{"compound": "palladium tin germanide Pd8SnGe", "space_group": "C2/m", "method": "optB86b-vdW", "remark": "doubtful: it includes the strain energy of another functional's geometry", "energy of mixing from Pd4Sn and Pd4Ge in the Cmmm structure [meV/atom]": 21.28}